Simulation summary

[HSE] In₂Ta₃S₆ (R32) (remark: doubtful: it relaxed to a cell whose proportions differ from the given one's by over 8%): unit-cell volume (hexagonal axes, Z = 3) = 751.9 Å³
[r²SCAN+rVV10] AgBaSeI (R-3m): unit cell volume (hexagonal axes) = 825.1 Å³, number of atoms in the cell = 24